{"compound": "Ca4As3 (calcium arsenide)", "space_group": "I-43d, #220", "method": "r²SCAN+rVV10", "E_f [eV atom⁻¹]": -1.34}
{"compound": "ordered Sr4Te2.5Se0.5", "space_group": "C2/m, #12", "method": "PBEsol", "E_f [eV atom⁻¹]": -1.48}
{"compound": "amorphous Ti63Nb30Ta7 oxide", "method": "r²SCAN+rVV10", "remark": "a learned potential made the glass", "mean Born effective charge of niobium [e]": 6.47, "mean Born effective charge of oxygen [e]": -2.64, "mean Born effective charge of tantalum [e]": 6.79, "mean Born effective charge of titanium [e]": 5.39}
{"compound": "Au2 Cd1 Ge1 S4", "space_group": "Pmn21, #31", "method": "PET-OMat-S (machine-learned potential)", "Voigt–Reuss–Hill shear modulus [GPa]": 6.56, "Hill Young's modulus EH [GPa]": 16.63, "Voigt-Reuss-Hill Poisson ratio ν_VRH": 0.268, "polycrystalline longitudinal sound velocity [km/s]": 1.882, "S-wave velocity of the polycrystalline material [km/s]": 1.060, "elastic Debye temperature θD [K]": 119.8}
{"compound": "Ga4 Hg1 Sb4 Te1 (0001)", "space_group": "R3m, #160", "system": "outermost layer a half layer of Hg, subsurface Sb, from the bulk band edges", "method": "r²SCAN+rVV10", "E_vac − E_CBM [eV]": 4.33}
{"compound": "Ti4Ru3Zn", "space_group": "Pmmm", "method": "r2SCAN", "Re εr at 633 nm wavelength": 10, "imaginary dielectric function ε2(633 nm)": 31}
{"compound": "Cr-Rh-Pt compound Cr4Rh3Pt", "space_group": "Pmma, #51", "method": "r2SCAN", "total magnetic moment per atom [Bohr magnetons per atom]": 0.00}
{"compound": "Ti3Re2Cd", "space_group": "P4/mmm", "method": "rev-vdW-DF2", "V/N [Å³/atom]": 16.2}
{"compound": "BiGaCr2S6 (bismuth gallium chromium sulfide)", "space_group": "P21/m, #11", "system": "T/K = 300", "method": "r2SCAN", "median mean free path of heat carriers [nm]": 34, "median heat-carrier speed [km/s]": 2.0, "median phonon scattering time for heat-carrying modes [ps]": 15}
{"compound": "Ba3SrP2N6", "space_group": "P-3m1", "method": "r2SCAN", "me* [m_e]": 0.45}
{"compound": "Hf2TiNi4As4 (hafnium titanium nickel arsenide)", "space_group": "Pm, #6", "method": "r2SCAN", "V/N [Å³/atom]": 15.3}
{"compound": "C14H20CuF12N2O2", "space_group": "P2/c, #13", "system": "under an applied pressure of 1.5 GPa", "method": "LDA", "maximum local spin moment [Bohr magnetons]": 0.495}
{"compound": "CdMgSTe", "space_group": "Pmm2", "method": "PET-OMAD-S (machine-learned potential)", "E_f [eV atom⁻¹]": -0.78}
{"compound": "MgZr2Si (magnesium zirconium silicide)", "space_group": "P4/mmm, #123", "method": "SG4", "minimum optical phonon frequency ω_min at the Γ point (imaginary modes negative) [cm⁻¹]": 176.5}
{"compound": "WAlO4 (tungsten aluminum oxide)", "space_group": "Cmmm, #65", "method": "PBEsol", "B0 [GPa]": 254}
{"compound": "AgVF6 (silver vanadium fluoride)", "space_group": "C2/m, #12", "system": "+2% uniaxial deformation along [010]", "method": "PBEsol", "distance from fluorine to the furthest atom in its first coordination sphere [Å]": 1.794, "avg. transverse strain εT [%]": -1.043}
{"compound": "alumina", "space_group": "C2/c, #15", "method": "r2SCAN", "hole eff. mass (a direction) [m_e]": 1.7, "b-axis hole mass mh,b [m_e]": 1.7}
{"compound": "Ac1 Ag1 O1 S1", "space_group": "P4/nmm, #129", "system": "lattice fixed to that of AcAgOSe", "method": "CAM-B3LYP", "minimum optical phonon frequency ω_min at the Γ point (imaginary modes negative) [cm⁻¹]": 20.76}
{"compound": "rhombohedral lanthanum aluminate", "space_group": "R-3c, #167", "system": "vacant O site next to a vacant Al site", "method": "r2SCAN", "remark": "the host may rearrange around v_Al–v_O(+2); the host may rearrange around v_Al–v_O(+1); a level of v_Al–v_O may be missing", "(2+/1+) charge transition level above the VBM [eV]": 0.30}
{"compound": "β-tin monosulfide", "space_group": "Cmcm, #63", "system": "conduction-band electrons", "method": "r²SCAN with spin–orbit coupling", "remark": "The undoped crystal's own electrons and holes change the coefficient by 10 μV/K or more up to 10¹⁸ per cm³ at 600 K and up to 10¹⁹ at 900 K, and the second set's often at heavier doping and lower temperature too. Those values, of which some even have their sign reversed, hang on the gap, and on giving electrons and holes the same relaxation time. r2SCAN usually makes a gap too narrow. HSE06 gives these bands a gap of 0.55 eV", "maximum PF/τ at 300 K [×10¹⁰ W/(m K² s)]": 9.9, "maximum PF/τ at 600 K [×10¹⁰ W/(m K² s)]": 35, "maximum PF/τ at 900 K [×10¹⁰ W/(m K² s)]": 73}
{"compound": "Y-Pd-Pt-In compound Y2PdPtIn4", "space_group": "Amm2, #38", "method": "r2SCAN", "V/N [Å³/atom]": 22.0}
{"compound": "L10-ordered MnGa", "method": "r2SCAN", "G-modulus [GPa]": 69, "Young modulus [GPa]": 168}
{"compound": "Nb-Mo-Cr compound Nb2MoCr", "space_group": "P4/mmm, #123", "method": "r2SCAN", "remark": "metallic, and in good metals electrons carry most of the heat", "Pugh ratio (K/G)": 2.77, "longitudinal wave velocity [km/s]": 5.46, "transverse sound velocity [km/s]": 2.69, "average sound speed v_avg [km/s]": 3.02, "Debye temperature [K]": 358, "theoretical minimum κL [W/m-K]": 0.95}
{"compound": "Si19 Te8 (0001)", "space_group": "R3c, #161", "method": "r2SCAN", "remark": "may be polar", "surface energy per unit area [J/m2]": 0.73}
{"compound": "Y6Ag5Bi", "space_group": "Immm", "method": "r2SCAN", "Re εr at 633 nm wavelength": -1.9, "imaginary dielectric function ε2(633 nm)": 12}
{"compound": "indium(I) chloride", "space_group": "Cmcm, #63", "method": "r²SCAN+rVV10", "hole effective mass along c [m_e]": 0.21, "hole eff. mass (a direction) [m_e]": 0.34, "b-axis hole mass mh,b [m_e]": 1.8}
{"compound": "4H-SiC", "space_group": "P63mc", "system": "vacancy of C next to a vacancy of Si", "method": "HSE06", "total magnetic moment in charge state -1 [Bohr magnetons]": 1, "total magnetic moment in charge state -2 [Bohr magnetons]": 0, "total magnetic moment in charge state -3 [Bohr magnetons]": 1}
{"compound": "tantalum oxytrifluoride", "space_group": "Cmcm, #63", "system": "T/K = 300", "method": "r²SCAN+rVV10", "100 × F_cubic/F_harmonic at classical thermal displacements": 16, "percentage of the inverse lifetime of heat-carrying phonons due to four-phonon collisions": 17, "percentage contribution of tunneling to thermal conductivity": 8}
{"compound": "Ca2Hf7O16 (calcium hafnium oxide)", "space_group": "R-3, #148", "system": "Hf interstitial", "method": "HSE06", "(4+/3+) charge transition level above the VBM [eV]": 3.47, "(4+/3+) charge transition level below the CBM [eV]": 2.50, "(3+/2+) charge transition level above the VBM [eV]": 3.97, "(3+/2+) charge transition level below the CBM [eV]": 2.01, "(2+/1+) charge transition level above the VBM [eV]": 4.43, "(2+/1+) charge transition level below the CBM [eV]": 1.54}
{"compound": "As1 Ba4 Bi1 O1", "space_group": "I4mm, #107", "method": "HISS", "B0 [GPa]": 37}
{"compound": "K1 O8 Pu1 S2", "space_group": "P-1, #2", "method": "r2SCAN", "total magnetic moment per atom [Bohr magnetons per atom]": 0.42}
{"compound": "P2 Rb1 S7 V1", "space_group": "C2, #5", "method": "r²SCAN+rVV10", "Rb 4p orbital occupancy per atom": 6.0, "normalized first moment of the occupied Rb 4p projected density of states about the VBM [eV]": -10.72, "V 3d orbital occupancy per atom": 3.6, "normalized first moment of the occupied V 3d projected density of states about the VBM [eV]": -1.74, "P 3p orbital occupancy per atom": 2.8, "S 3p orbital occupancy per atom": 4.6}